formula  space group  theory  energy above the ground-state hull [meV/atom]  cohesive energy [eV atom⁻¹]  ρ_calc [g/cc]  DFT+SOC formation energy [eV atom⁻¹]
HgN₂F₂  C2/m, no. 12  r²SCAN+rVV10  73  3.36  5.33  -0.929